| Crystal | Symmetry | Method | Result |
|---|---|---|---|
| Sc6O5 | C2/m, No. 12 | DFT-PBEsol | unit cell volume 260.1 Å³; number of formula units Z 2 |
| Y2CBr2 | P-3m1, No. 164 | r2SCAN+D4 | volume of the conventional unit cell 119.9 Å³; number of formula units Z 1; volume per atom 23.99 Å³ |
| Mg2ZnS3 | Cmc2_1, No. 36 | r2SCAN+rVV10 | unit-cell volume (Z = 4) 513.4 Å³ |
| V6WFe5 | Immm, No. 71 | DFT-r2SCAN | unit-cell volume (Z = 2) 312.2 Å³ |
| LiAg3Pd2H4 | Amm2 | DFT-PBEsol | unit cell volume (Z = 2) 213.3 Å³ |
| ordered InP0.2As0.8 | Cm, No. 8 | DFT-PBEsol | unit cell volume 553.2 Å³; number of atoms in the cell 20 |
| Ti4NiBi2 | I4/mcm | DFT-r2SCAN | unit cell volume (Z = 4) 544.3 Å³ |
| CaCuO2 | P4/mmm | DFT-PBEsol | unit cell volume (Z = 1) 45.90 Å³ |
| SnCdO2 | P4mm, No. 99 | optB88-vdW | unit-cell volume (Z = 1) 69.00 Å³ |
| Gd4C2I5 | C2/m | r2SCAN+rVV10 | volume of the unit cell (22 atoms) 637.6 Å³ |
| La6SiTe5 | P-3m1, No. 164 | r2SCAN+D4 | unit cell volume (12 atoms) 401.5 Å³; volume per atom 33.46 Å³ |
| Pb3Mg3Se5Te | P3m1, No. 156 | DFT-r2SCAN | cell volume V (Z = 1) 401.8 Å³; volume per atom 33.48 Å³ |